Within r²SCAN, CoIrCuSi [F-43m] is found to have a formation energy of -0.28 eV per atom.

TiNb5 [Cmmm] was studied in r²SCAN, where its number of 3d electrons per titanium atom in filled states equals 2.8, its band center ε_3d − EF of occupied Ti states equals -1.22 eV, its number of 4d electrons per niobium atom in filled states equals 4.3 and its band center ε_4d − EF of occupied Nb states equals -1.65 eV.

Ni6Sn2B [Fm-3m] was studied in r²SCAN, where its unscreened plasma energy of the conduction electrons equals 4.97 eV, its first (lowest) plasmon energy equals 16.89 eV, its LSPR quality factor −ε′/ε″ (λ = 633 nm) equals 0.36, its solar absorptance at zero transmittance equals 43 %, its light transmittance τv of a 10 nm layer equals 37 % and its absorptive part ε2 of the interband dielectric function averaged from 800 to 2500 nm equals 18.

Within r2SCAN+rVV10 shifted to the HSE06 gap, Se5Tl5U [#12] is found to have a n (λ = 589 nm, E at 17° to a) of 3.35, an index of refraction at 589 nm for light polarized almost perpendicular to the ac-plane of 3.41 and a refractive index at 589 nm at 41° to the c axis of 3.88.